Crystal & Symmetry & Theory & Result \\
\hline
Mn$_{6}$Ga$_{2}$N & P4/mmm & r2SCAN with spin–orbit coupling & orbital moments (spins along c, N) -0.003 μB; orbital moments (spins along a, N) 0.000 μB \\
Fe$_{2}$CoRh & P4/mmm & r2SCAN with spin–orbit coupling & orbital moments (spins along c, Co) 0.057 μB; orbital moments (spins along a, Co) 0.057 μB \\
ScZrMnSi$_{2}$ & C2/m & r2SCAN with spin–orbit coupling & orbital moments (spins along b, Zr) -0.003 μB \\
TiVZn$_{2}$ & P4/mmm & r2SCAN with spin–orbit coupling & orbital moments (spins along [110], Ti) -0.001 μB; orbital moments (spins along [110], V) -0.023 μB \\
VMnRuZn & F$\bar{4}$3m & r2SCAN with spin–orbit coupling & orbital moments (spins along a, V) -0.015 μB; orbital moments (spins along a, Mn) 0.022 μB; orbital moments (spins along a, Ru) 0.023 μB \\
CoNi$_{2}$CuN & P4/mmm & r2SCAN with spin–orbit coupling & orbital moments (spins along c, Co) 0.083 μB; orbital moments (spins along c, Ni) 0.013 μB; orbital moments (spins along c, N) 0.000 μB; orbital moments (spins along a, Ni) 0.018 μB; orbital moments (spins along a, N) 0.003 μB \\
CoRh$_{9}$Pt$_{2}$ & P4/mmm & r2SCAN with spin–orbit coupling & orbital moments (spins along c, Co) 0.058 μB; orbital moments (spins along c, Pt) -0.003 μB; orbital moments (spins along a, Pt) -0.013 μB \\
LaCuON & P4/nmm & r2SCAN with spin–orbit coupling & orbital moments (spins along c, Cu) 0.056 μB; orbital moments (spins along a, Cu) 0.018 μB; orbital moments (spins along a, N) -0.001 μB \\